Simulation summary

At the r2SCAN level, Sr3MgCu3 (Cmcm, #63) shows a spectral extent of optical hyperbolicity of 0.00 eV and an absorptive part ε2 of the interband dielectric function averaged from 800 to 2500 nm of 40.
According to r2SCAN, La2Co4GeSi3 (P4mm, #99) has an incompressibility of 109 GPa.
According to r2SCAN, NdFe2Si2 (I4/mmm, #139) has a reflectance at a wavelength of 450 nm of 42 %, a reflectance at a wavelength of 550 nm of 42 %, a reflectance at a wavelength of 633 nm of 45 % and a reflectance at a wavelength of 650 nm of 45 %.
According to r²SCAN+rVV10, Ca3CTe (Pm-3m) has a net magnetic moment μ of 0.0 μB/atom.
At the r²SCAN+rVV10 level, Ba3SnP4 (Pnma, #62) shows an average electron effective mass of 0.64 m_0.
According to r2SCAN, Nb3Mn (Immm) has a Nb 4d projected DOS at the Fermi level (states/eV per Nb atom) of 0.79 and a Mn 3d projected DOS at the Fermi level (states/eV per Mn atom) of 0.73.
According to r²SCAN+rVV10, SbH2Cl6 (C2/c) has a mean atomic volume of 24 Å³ per atom.
At the r²SCAN+rVV10 level, TiBi4 (Ibam) shows an imaginary part of the interband dielectric function at 3 eV of 21 and an imaginary part of the interband dielectric function at 5 eV of 5.7.
According to r²SCAN+U, MgV4O10 (Amm2, #38) has an E_above_hull of 67 meV per atom and a density of 3.18 g/cc.
According to r2SCAN, CaCuIrO5 (P-1, #2) has a ⟨μ_spin(Cu)⟩ including induced moments of 0.79 Bohr magnetons.
According to r2SCAN, Ta4FeNi (P4/mcc, #124) has a size of the spin moment per iron atom with spin-orbit interaction included of 1.55 Bohr magnetons and a net spin magnetisation including spin-orbit coupling of 0.78 μB per formula unit.
At the r²SCAN+rVV10 level, Ba2ScAg3Bi4 (P-4m2, #115) shows a shear modulus of elasticity of 18.8 GPa, a Young's modulus (Y) of 50.1 GPa, a Poisson coefficient of 0.33, a density of 8.29 g/cc, a bulk modulus of 48.6 GPa and an elastic anisotropy (universal index) of 0.22.